Computed values

Within r2SCAN+rVV10, C38H32Cl4Si2 (P-1, #2) is found to have a mean electron effective mass of 1.70 electron masses. gallium orthotantalate (Pna21, #33) was studied in DFT (r2SCAN), where its mean electron effective mass equals 1.40 electron masses. Within r2SCAN+rVV10, SrYCuTeSe2 (Cmcm, #63) is found to have a mean electron effective mass of 0.66 electron masses. high quartz (silicon dioxide) (-1.6% uniaxial deformation along [0001]) was studied in GLLB-SC, where its mean electron effective mass equals 0.57 electron masses. In the lab, SiO2 (amorphous) shows an electron mass of 0.5 m_e (film, tunnelling effective mass, thermally grown thin oxide, Fowler-Nordheim tunnelling). Within r2SCAN+rVV10, C8H7CdFO6 (P-1, #2) is found to have a mean electron effective mass of 6.10 electron masses. Ca2WSe5 (C2, #5) was studied in DFT (r2SCAN) (remark: doubtful: two programs disagree under PBEsol), where its mean electron effective mass equals 1.41 electron masses. CaPb2S3 (P-3m1, #164) was studied in DFT (r2SCAN), where its mean electron effective mass equals 0.26 electron masses. Within r2SCAN+U, Mn2CrF6 (P42/mnm, #136) is found to have a mean electron effective mass of 1.70 electron masses. Within r2SCAN-L, Ba3Lu2Se6 (I4/mmm, #139) is found to have a mean electron effective mass of 0.86 electron masses. ZnInSbTe (R3m) (on the lattice of ZnInAsTe) was studied in optPBE-vdW (remark: doubtful: the gap is so narrow that the bands may be inverted), where its mean electron effective mass equals 0.04 electron masses. Ga2Al2BP5 (R3m, #160) was studied in optB88-vdW, where its mean electron effective mass equals 0.23 electron masses. Within r2SCAN+rVV10, Na2SrNpTe4 (P2/m, #10) is found to have a mean electron effective mass of 4.70 electron masses.